Simulation summary

DFT (PBEsol) run on LaIrIn5 (space group P4/mmm, #123) finished: conventional cell volume (Z = 1) = 165.0 Å³